Hf2TiVO8 (space group Cm) | MACE-MPA-0+D3(BJ) (machine-learned potential) | cell volume V: 320.9 Å³ | number of atoms in the cell: 24
Al<sub>6</sub>Ga<sub>2</sub>P<sub>7</sub>Sb (space group Cm) | SevenNet-0 (machine-learned potential) | unit cell volume (32 atoms): 694.2 Å³ | volume per atom: 21.69 Å³
hexagonal lanthanum chloride | SevenNet-0 (machine-learned potential) | unit cell volume: 218.9 Å³ | number of formula units Z: 2
CsGeI3 (space group R3m) | HSE06 hybrid DFT | volume of the unit cell (hexagonal axes, Z = 3): 677.3 Å³
CTaV (space group Cm) | HSE06 hybrid DFT | cell volume (18 atoms): 219.9 Å³
IrRu<sub>7</sub> (space group Fmm2) | GGA-PBEsol | cell volume (32 atoms): 428.8 Å³
NiPt<sub>2</sub>Zn<sub>8</sub> (space group Immm) | r2SCAN meta-GGA | volume of the conventional unit cell (Z = 2): 309.1 Å³
Mg7Ge2Bi2 (space group R-3m) | HSE06 hybrid DFT | cell volume V (hexagonal axes): 804.5 Å³ | number of formula units Z: 3
Fe2PtPd (space group Pmmm) | GGA-PBEsol | volume of the conventional unit cell (Z = 1): 53.27 Å³ | volume per atom: 13.32 Å³
InIrLa (space group Pnma) | r2SCAN meta-GGA | cell volume V: 278.0 Å³ | number of formula units Z: 4
Au<sub>2</sub>P<sub>2</sub>S<sub>3</sub>Se (space group P1) | HSE06+D3(BJ) | unit cell volume: 167.6 Å³ | number of atoms in the cell: 8 | volume per atom: 20.95 Å³
B2 AlCo (space group Pm-3m) | GGA-PBE | unit-cell volume (2 atoms): 23.34 Å³ | volume per atom: 11.67 Å³